Calculated properties

GaAl3As4 (110) surface (P-43m, No. 215), Al2As2 termination above GaAlAs2, from the bulk band edges / HSE06 / surface ionization energy: 5.66 eV
LiAg (I41/amd) / r2SCAN / absorption of a small sphere in water (400 to 700 nm): 28 μm²/μm³ / absorption of a small sphere in water (700 to 1350 nm): 2.4 μm²/μm³
Ca3Pd2Sb2 (Pbcm, No. 57) / r2SCAN / states at the Fermi level: 0.19 per eV per atom
TlMnNpSe3 (P21/m) / HSE06 / theoretical band gap: 1.51 eV
C31H24N9O (P1) / r²SCAN+rVV10 shifted to the HSE06 gap / onset of direct absorption at 10 per μm: 1.42 eV / efficiency of an ideal solar cell 0.5 μm thick by direct absorption: 9.9 %
W4CoSi (P4/nbm) / r2SCAN / density: 16.00 g/cm³ / cohesive energy: 6.93 eV/atom / states at Fermi level: 0.742 per eV per atom
SrPt2AlSi (P4/nmm, No. 129) / r2SCAN / electrons per atom (filled shells, Pt 5d): 9.1 / band centre from the Fermi level (filled shells, Pt 5d): -3.99 eV / electrons per atom (filled shells, Al 3p): 2.2 / band centre from the Fermi level (filled shells, Al 3p): -3.48 eV / electrons per atom (filled shells, Si 3p): 3.0 / band centre from the Fermi level (filled shells, Si 3p): -3.99 eV
Mg4Pt2PdAg (R-3m, No. 166) / SOGGA11 / volume: 16.7 Å³/atom
TlBrF (Pm, No. 6) / phonons at Γ and the response to a field (r²SCAN) / static permittivity, as AMSET was given it: 11.7 / polar phonon's effective energy: 15 meV
La8SbP3Te4 (R-3m, No. 166) / r²SCAN+rVV10 (remark: metallic, and in good metals electrons carry most of the heat) / bulk over shear modulus: 1.80 / longitudinal sound speed: 4.34 km/s / transverse sound speed: 2.45 km/s / mean sound speed: 2.73 km/s / Debye temperature: 257 K / minimum lattice thermal conductivity: 0.52 W/(m K)
KMg2Bi2 (I4/mmm, No. 139) / G0W0@r²SCAN / lifetime of electrons at 2 eV by G0W0: 10.4 fs / inelastic mean free path of electrons at 2 eV by G0W0: 6.2 nm / inelastic mean free path of electrons at 5 eV by G0W0: 1.8 nm / lifetime of holes at 2 eV by G0W0: 1.8 fs / inelastic mean free path of holes at 2 eV by G0W0: 0.8 nm
CaCrOTe2 (20-1) surface (C2/m, No. 12), a half layer of Cr termination above Te / r2SCAN / surface energy: 0.59 J/m2
Cs4U3Mo3O20 (P1) / r2SCAN / shear modulus: 15.0 GPa / Young's modulus: 38.5 GPa / Poisson ratio: 0.29 / density: 5.34 g/cm³ / hydrostatic bulk modulus: 26.4 GPa / universal anisotropy index: 1.7
Y6C3SeS2 (C2/m) / r2SCAN / gap slope with pressure: -27.5 meV/GPa / theoretical gap slope with log volume: 2.95 eV / theoretical least direct gap slope with log volume: 2.57 eV / hydrostatic bulk modulus: 107 GPa
NdIrP (I4_1md, No. 109) / r2SCAN / bulk modulus: 148 GPa
Cu2Mn(PO4)2 (P1) / r²SCAN+U / bulk over shear modulus: 2.10 / longitudinal sound speed: 5.78 km/s / transverse sound speed: 3.12 km/s / mean sound speed: 3.48 km/s / Debye temperature: 461 K / minimum lattice thermal conductivity: 1.3 W/(m K)
Cr6O11 (P-1, No. 2) / HSE06 / theoretical least direct gap: 0.23 eV
ZnS (zinc sulfide) (P3m1, No. 156) / r2SCAN / electron density of states mass: 0.20 m_e / effective density of conduction states at 300 K: 2.3e+18 per cm³ / distance to the next conduction band: 0.01 eV / hole mass: 1.3 m_e / hole density of states mass: 1.9 m_e / effective density of valence states at 300 K: 6.6e+19 per cm³ [measured: ZnS (phase not stated): hole mass = 0.58 m_e (300 K, zincblende and wurtzite not distinguished)]
AgCd2GaS4 (I-42m, No. 121) / r²SCAN with spin–orbit coupling / undoped Seebeck coefficient (900 K): -663 μV/K
ZnCrTeO6 (P-31c, No. 163) / r2SCAN / volume: 10.8 Å³/atom
Rb2PdSe2 (Immm) / HSE06 / theoretical widest gap near the Fermi level: 1.815 eV / theoretical gap between filled and empty levels: 1.815 eV
BeZn2Te3 (P3m1) / r²SCAN+rVV10 (remark: doubtful: it includes the strain energy of another functional's geometry) / formation energy: -0.48 eV/atom
Ba4Ga4Al (P4_2/n, No. 86) / r2SCAN / nearest neighbours (Ga–Al): 2.62 Å / nearest neighbours (Ba–Al): 3.33 Å
HfZrNbN3 (P3m1) / PET-OMat-S (machine-learned potential) (remark: without LO-TO splitting) / highest zone-center phonon: 520 cm-1
Sr4NiPtZn2N2 (I4/mmm, No. 139) / r2SCAN / volume: 21.8 Å³/atom
Cs3(B12H12)Cl (R-3m, No. 166), free holes / HSE06 with spin–orbit coupling / Seebeck coefficient at 900 K (doping 1e+18 per cm³): 828 μV/K / Seebeck coefficient at 900 K (doping 1e+19 per cm³): 630 μV/K / Seebeck coefficient at 900 K (doping 1e+20 per cm³): 431 μV/K / Seebeck coefficient at 900 K (doping 1e+21 per cm³): 230 μV/K
Sc4HfRu (110) surface (P4/mmm, No. 123), 9.0 Å film / PBEsol / surface energy: 1.49 J/m2
Cu3SbS4 (Pmn2_1, No. 31) / r²SCAN with spin–orbit coupling (remark: The undoped crystal's own electrons and holes change the coefficient by 10 μV/K or more up to 10²⁰ per cm³ at 300 K, up to 10²⁰ at 600 K and up to 10²¹ at 900 K, and the second set's often at heavier doping and lower temperature too. Those values, of which some even have their sign reversed, hang on the gap, and on giving electrons and holes the same relaxation time. r2SCAN usually makes a gap too narrow. HSE06 gives these bands a gap of 0.49 eV) / undoped Seebeck coefficient (a, 300 K): -124 μV/K / undoped Seebeck coefficient (a, 600 K): -110 μV/K / undoped Seebeck coefficient (a, 900 K): -78 μV/K / undoped Seebeck coefficient (b, 300 K): -85 μV/K / undoped Seebeck coefficient (b, 600 K): 7 μV/K / undoped Seebeck coefficient (b, 900 K): 66 μV/K
La2Cu2Ga (Cmmm, No. 65) / r2SCAN / reflectance (450 nm): 55 % / reflectance (550 nm): 59 % / reflectance (633 nm): 57 % / reflectance (650 nm): 57 %
FeMoB2 (Amm2, No. 38) / SevenNet-0 (machine-learned potential) / lowest optical phonon at the zone centre (negative if imaginary): 137.9 cm⁻¹
PtIn6Ge2O9 (Fm-3m), Sb on Ge's site, in the growth that favours it most / r²SCAN with HSE06 band edges / formation energy with Fermi level at valence band top (charge +1): 1.57 eV / formation energy with Fermi level at valence band top (charge 0): 3.42 eV / formation energy with Fermi level at valence band top (charge -1): 5.06 eV
MgLaCu2 (R-3m) / r²SCAN+SOC / theoretical band gap: 0.00 eV